DFT results

crystal  symmetry  theory  result
Cu2MgSiS4  I-42m  r2SCAN shifted to the HSE06 gap  refractive index at 589 nm (across c) 2.48; refractive index at 589 nm (along c) 2.56
C₁₃H₁₂N₄O₂S₂  P1̄, No. 2  r2SCAN+rVV10 shifted to the HSE06 gap  refractive index at 589 nm (at 50° from c) 1.73; refractive index at 589 nm (at 31° from a) 1.88; refractive index at 589 nm (at 47° from b) 2.07
CeCdV₂O₈  I4̄m2, No. 119  r2SCAN shifted to the HSE06 gap  refractive index at 589 nm (across c) 2.25; refractive index at 589 nm (along c) 2.43
Pb₂PtF₈  C2/m, No. 12  r2SCAN shifted to the HSE06 gap  refractive index at 589 nm (at 28° from a) 1.78; refractive index at 589 nm (along b) 1.87; refractive index at 589 nm (at 60° from c) 1.88
Sr₃PbH₂  Cmcm, No. 63  r2SCAN shifted to the HSE06 gap with spin–orbit coupling  refractive index at 589 nm (along a) 2.73; refractive index at 589 nm (along b) 3.21; refractive index at 589 nm (along c) 3.35
BiCu₂AlSe₄  I4̄2m, No. 121  r2SCAN+rVV10 shifted to the HSE06 gap  refractive index at 589 nm (across c) 3.72; refractive index at 589 nm (along c) 3.23
M'-fergusonite erbium tantalate  -  r2SCAN shifted to the HSE06 gap  refractive index at 589 nm (at 15° from c) 2.02; refractive index at 589 nm (along b) 2.05; refractive index at 589 nm (at 21° from a) 2.14
Li4RuSiO6  C2  r2SCAN shifted to the HSE06 gap  refractive index at 589 nm (at 42° from c) 2.22; refractive index at 589 nm (at 22° from a) 2.36; refractive index at 589 nm (along b) 2.50
Ga₃PSe₃  Pmn2₁, No. 31  r2SCAN shifted to the HSE06 gap  refractive index at 589 nm (along a) 2.94; refractive index at 589 nm (along b) 2.95; refractive index at 589 nm (along c) 2.98
ScHTe  P6̄m2, No. 187  r2SCAN shifted to the HSE06 gap  refractive index at 589 nm (across c) 3.91; refractive index at 589 nm (along c) 5.15
Mg₃₀CoMnO₃₂  P4/mmm, No. 123  r2SCAN+U shifted to the HSE06 gap  refractive index at 589 nm (across c) 1.71; refractive index at 589 nm (along c) 1.72
BaSrTaN₃  C2/c, No. 15  r2SCAN shifted to the HSE06 gap  refractive index at 589 nm (nearly perpendicular to the bc plane) 2.57; refractive index at 589 nm (along b) 2.63; refractive index at 589 nm (at 8° from c) 2.81
HgRe₂O₈  P3̄, No. 147  r2SCAN+rVV10 shifted to the HSE06 gap  refractive index at 589 nm (across c) 1.99; refractive index at 589 nm (along c) 2.02
rubidium thiocyanate (RbSCN)  Pnma, No. 62  r2SCAN+rVV10 shifted to the HSE06 gap  refractive index at 589 nm (along a) 1.72; refractive index at 589 nm (along b) 1.50; refractive index at 589 nm (along c) 1.79
DyPS4  I41/acd  r2SCAN shifted to the HSE06 gap  refractive index at 589 nm (across c) 2.45; refractive index at 589 nm (along c) 2.51
FrCo₃O₆  C2/m, No. 12  r2SCAN+U shifted to the HSE06 gap  refractive index at 589 nm (perpendicular to the ab plane) 2.14; refractive index at 589 nm (along a) 2.69; refractive index at 589 nm (along b) 2.73